According to RPA, on RPBE's structures, a (100)-oriented surface of rock salt niobium(IV) carbide (sites: 2) has a CO adsorption energy (RPA) of -0.55 eV.